Crystal, Symmetry, Method, Electronic heat capacity coefficient γ [mJ/(mol K²)]
hexagonal Lu2Ni2Te, P-6m2, PBEsol+DMFT, 11.095